Calculations on cubic Rh6Ca2B (space group Fm-3m) with r²SCAN yield an E_form of -0.37 eV per atom.
Calculations on LaIrB (space group Cmce) with r²SCAN yield an ε_1 at 633 nm of 5.7 and an optical dielectric constant (imaginary part, 633 nm) of 15.
Calculations on hexagonal Al6Ga2Ni (space group P-62m) with HSE yield an electronic density of states near the Fermi level (within about 0.2 eV) of 0.184 states/eV per atom.
Calculations on tetragonal CrLaBaO4 (space group I4mm) (at 300 K) with r²SCAN+U yield a κ_L,a of 4.4 W/(m K), a b-axis lattice thermal conductivity of 4.4 W/(m K) and a phonon thermal conductivity parallel to c of 3.3 W/(m K).
With r²SCAN+rVV10, we obtain for orthorhombic U2Rb2S5 (space group Cmce) a U-site μ_spin magnitude (incl. SOC) of 1.73 μB.
With r²SCAN+rVV10 with HSE06 band edges, we obtain for the Na2S5(110) (Pnma)/MoS2(0001) (R3m) heterointerface a barrier height for holes going from Na2S5 to MoS2 of 0.26 eV and a barrier height for electrons going from MoS2 to Na2S5 of 1.63 eV.
Calculations on KCaTiBr6 (space group C2/c) with r²SCAN+U+rVV10 shifted to the HSE06 gap yield a theoretical absorption edge offset above E_g of 0.13 eV, a direct absorption edge (α = 10 μm⁻¹) of 3.96 eV, an α_direct at λ = 589 nm of 0.00 per μm and an ideal solar cell efficiency for a 0.5 μm thick absorber with direct absorption only of 2.4 %.
Calculations on tetragonal Sn2CdHgCs4 (space group P42/m) with r²SCAN+rVV10 yield a K_0 of 12 GPa.